{"compound": "In3SnI5", "space_group": "P21/c", "method": "r2SCAN+rVV10", "formation energy relative to the convex hull [meV/atom]": 8, "E_coh [eV per atom]": 2.59, "calculated density [g cm⁻³]": 5.42, "formation energy E_f calculated with spin–orbit coupling (SOC) [eV per atom]": -0.497}
{"compound": "KO₄Re", "space_group": "I4₁/a, No. 88", "method": "DFT-r2SCAN", "formation energy relative to the convex hull [meV/atom]": 0.0, "E_coh [eV per atom]": 5.35, "calculated density [g cm⁻³]": 4.73, "formation energy E_f calculated with spin–orbit coupling (SOC) [eV per atom]": -2.043, "lab value": "density 4.68 g/cm³ (tetragonal), formation enthalpy -1097 kJ/mol (298 K)"}
{"compound": "KNi₂(SeO₄)₂(OH)·H₂O", "space_group": "Cm, No. 8", "method": "r2SCAN+U", "formation energy relative to the convex hull [meV/atom]": 0.0, "calculated density [g cm⁻³]": 3.92}
{"compound": "Rb2SrU2O7", "space_group": "I4/mmm", "method": "r2SCAN+U", "formation energy relative to the convex hull [meV/atom]": 15, "calculated density [g cm⁻³]": 6.54}
{"compound": "Br₃Cs₂Rb", "space_group": "P3̄m1, No. 164", "method": "r2SCAN+rVV10", "formation energy relative to the convex hull [meV/atom]": 32, "E_coh [eV per atom]": 3.14, "calculated density [g cm⁻³]": 3.66}
{"compound": "C₁₆H₁₂O₁₀", "space_group": "P1̄, No. 2", "method": "r2SCAN+rVV10", "formation energy relative to the convex hull [meV/atom]": 159, "E_coh [eV per atom]": 5.30, "calculated density [g cm⁻³]": 1.70}
{"compound": "NaBiCd2O4", "space_group": "I-4m2", "method": "DFT-r2SCAN", "formation energy relative to the convex hull [meV/atom]": 58, "E_coh [eV per atom]": 3.42, "calculated density [g cm⁻³]": 7.96, "formation energy E_f calculated with spin–orbit coupling (SOC) [eV per atom]": -1.251}
{"compound": "Al₂KO₆V", "space_group": "C2/c, No. 15", "method": "DFT-r2SCAN", "formation energy relative to the convex hull [meV/atom]": 60, "E_coh [eV per atom]": 5.84, "calculated density [g cm⁻³]": 2.93}
{"compound": "Fe₃O₂₄P₆SbSr₂", "space_group": "R3, No. 146", "method": "r2SCAN+U", "formation energy relative to the convex hull [meV/atom]": 0.0, "calculated density [g cm⁻³]": 3.75, "formation energy E_f calculated with spin–orbit coupling (SOC) [eV per atom]": -2.453}
{"compound": "Ce₂NpO₆", "space_group": "P3̄m1, No. 164", "method": "r2SCAN+U", "formation energy relative to the convex hull [meV/atom]": 0.0, "calculated density [g cm⁻³]": 8.44}
{"compound": "Ca₂O₄Si", "space_group": "P2₁/c, No. 14", "method": "DFT-r2SCAN", "formation energy relative to the convex hull [meV/atom]": 7, "E_coh [eV per atom]": 6.21, "calculated density [g cm⁻³]": 3.04, "lab value": "density 3.32 g/cm³ (β (larnite), 298 K, neutron powder diffraction)"}
{"compound": "Cl", "space_group": "Cmce, No. 64", "method": "r2SCAN+rVV10", "formation energy relative to the convex hull [meV/atom]": 0.0, "E_coh [eV per atom]": 1.52, "calculated density [g cm⁻³]": 2.30, "lab value": "cohesive energy 1.4 eV per atom (solid), density 2.03 g/cm³ (solid, solid state)"}
{"compound": "C₁₂H₁₅NO₄S", "space_group": "P1̄, No. 2", "method": "r2SCAN+rVV10", "formation energy relative to the convex hull [meV/atom]": 215, "E_coh [eV per atom]": 4.72, "calculated density [g cm⁻³]": 1.40}
{"compound": "C₁₇H₁₈O₄S", "space_group": "P2₁, No. 4", "method": "r2SCAN+rVV10", "formation energy relative to the convex hull [meV/atom]": 180, "E_coh [eV per atom]": 4.91, "calculated density [g cm⁻³]": 1.44}
{"compound": "CsK₂O₈P₂Yb", "space_group": "P3̄m1, No. 164", "method": "DFT-r2SCAN", "formation energy relative to the convex hull [meV/atom]": 0.0, "E_coh [eV per atom]": 5.16, "calculated density [g cm⁻³]": 4.38, "formation energy E_f calculated with spin–orbit coupling (SOC) [eV per atom]": -2.745}
{"compound": "C₁₄H₁₆N₂NiO₆", "space_group": "P2₁/c, No. 14", "method": "r2SCAN+rVV10", "formation energy relative to the convex hull [meV/atom]": 137, "E_coh [eV per atom]": 4.95, "calculated density [g cm⁻³]": 1.85}
{"compound": "Ce₂Te₅", "space_group": "Cmcm, No. 63", "method": "r2SCAN+rVV10", "formation energy relative to the convex hull [meV/atom]": 2, "E_coh [eV per atom]": 4.35, "calculated density [g cm⁻³]": 6.96, "formation energy E_f calculated with spin–orbit coupling (SOC) [eV per atom]": -1.313}
{"compound": "Na2CaCdAs2", "space_group": "Pmc21", "method": "DFT-r2SCAN", "formation energy relative to the convex hull [meV/atom]": 0.0, "E_coh [eV per atom]": 2.67, "calculated density [g cm⁻³]": 4.10}
{"compound": "AuCl₈Ga₂", "space_group": "C2/m, No. 12", "method": "r2SCAN+rVV10", "formation energy relative to the convex hull [meV/atom]": 14, "E_coh [eV per atom]": 2.95, "calculated density [g cm⁻³]": 3.50, "formation energy E_f calculated with spin–orbit coupling (SOC) [eV per atom]": -1.093}
{"compound": "Cl₅Na₂Y", "space_group": "Cmcm, No. 63", "method": "r2SCAN+rVV10", "formation energy relative to the convex hull [meV/atom]": 54, "E_coh [eV per atom]": 4.02, "calculated density [g cm⁻³]": 2.22}
{"compound": "Ga₂Se₃", "space_group": "I4₁md, No. 109", "method": "r2SCAN+rVV10", "formation energy relative to the convex hull [meV/atom]": 27, "E_coh [eV per atom]": 3.50, "calculated density [g cm⁻³]": 4.56, "lab value": "Ga2Se3 (phase not stated): cohesive energy 3.37 eV per atom (heats of formation)"}
{"compound": "RbPmMgBr6", "space_group": "P-31c", "method": "r2SCAN+rVV10", "remark": "4f levels left out", "formation energy relative to the convex hull [meV/atom]": 53, "calculated density [g cm⁻³]": 3.76}
{"compound": "GaIrTiZn", "space_group": "F4̄3m, No. 216", "method": "DFT-r2SCAN", "formation energy relative to the convex hull [meV/atom]": 88, "E_coh [eV per atom]": 4.60, "calculated density [g cm⁻³]": 10.86, "formation energy E_f calculated with spin–orbit coupling (SOC) [eV per atom]": -0.566}
{"compound": "Li4YNp3S8", "space_group": "R-3m", "method": "DFT-r2SCAN", "formation energy relative to the convex hull [meV/atom]": 25, "E_coh [eV per atom]": 4.90, "calculated density [g cm⁻³]": 5.26, "formation energy E_f calculated with spin–orbit coupling (SOC) [eV per atom]": -1.916}
{"compound": "C5H13NO7", "space_group": "P21", "method": "r2SCAN+rVV10", "formation energy relative to the convex hull [meV/atom]": 124, "E_coh [eV per atom]": 4.34, "calculated density [g cm⁻³]": 1.59}
{"compound": "LiMo₂O₈Sc", "space_group": "P3̄m1, No. 164", "method": "DFT-r2SCAN", "formation energy relative to the convex hull [meV/atom]": 50, "E_coh [eV per atom]": 5.82, "calculated density [g cm⁻³]": 3.66, "lab value": "LiMo2O8Sc (phase not stated): density 3.5 g/cm³ (single crystal)"}
{"compound": "Ga₂S₂Te₂Zn", "space_group": "P1, No. 1", "method": "r2SCAN+rVV10", "formation energy relative to the convex hull [meV/atom]": 38, "E_coh [eV per atom]": 3.33, "calculated density [g cm⁻³]": 4.92, "formation energy E_f calculated with spin–orbit coupling (SOC) [eV per atom]": -0.627}
{"compound": "Ag₂RbS₄Ta", "space_group": "Ama2, No. 40", "method": "r2SCAN+rVV10", "formation energy relative to the convex hull [meV/atom]": 13, "E_coh [eV per atom]": 4.35, "calculated density [g cm⁻³]": 4.67, "formation energy E_f calculated with spin–orbit coupling (SOC) [eV per atom]": -0.868}
{"compound": "Fe₂I₈Rh", "space_group": "Cm, No. 8", "method": "r2SCAN+U+rVV10", "formation energy relative to the convex hull [meV/atom]": 102, "calculated density [g cm⁻³]": 5.11, "formation energy E_f calculated with spin–orbit coupling (SOC) [eV per atom]": -0.252}
{"compound": "Cl₃Ti", "space_group": "P3₁, No. 144", "method": "r2SCAN+U+rVV10", "formation energy relative to the convex hull [meV/atom]": 0.0, "calculated density [g cm⁻³]": 2.64, "lab value": "Cl3Ti (hexagonal): density 2.64 g/cm³ (298 K)"}
{"compound": "Sc2HfRh", "space_group": "P4/mmm", "method": "DFT-r2SCAN", "formation energy relative to the convex hull [meV/atom]": 101, "E_coh [eV per atom]": 5.42, "calculated density [g cm⁻³]": 7.75, "formation energy E_f calculated with spin–orbit coupling (SOC) [eV per atom]": -0.452}
{"compound": "Br₅ClTiTl₂", "space_group": "I4mm, No. 107", "method": "r2SCAN+rVV10", "formation energy relative to the convex hull [meV/atom]": 5, "E_coh [eV per atom]": 3.32, "calculated density [g cm⁻³]": 5.67, "formation energy E_f calculated with spin–orbit coupling (SOC) [eV per atom]": -1.243}